Compound  Symmetry  Case  Method  Remark  Theoretical bandgap [eV]  observed
TiCuAl2  R-3m  -  DFT-r2SCAN  -  0.00  -
Au1 F6 Fr2 K1  Fm-3m, No. 225  -  DFT-HSE06  -  3.08  -
Ca1 Ga2 P2  R-3m, No. 166  -  HSE06+D3  -  0.61  -
beta-cristobalite SiO2  I-42d, No. 122  under +1.2% shear between [110] and [001]  DFT-HSE06  -  7.70  unstrained SiO2 (phase not stated): band gap 9.0 eV (indirect)
B1 Ba1 F10 V1  Pnma, No. 62  -  DFT-r2SCAN  -  3.30  -
Bi2 O6 Zn1  P42/mnm, No. 136  -  DFT-HSE06  -  0.51  optical gap 1.7 eV (diffuse reflectance)
Pt2 Ta1 Zn1  P4/mmm, No. 123  -  DFT-r2SCAN  -  0.00  -
Ho2MgTe4  Fd-3m  -  DFT-HSE06  4f levels left out  1.29  -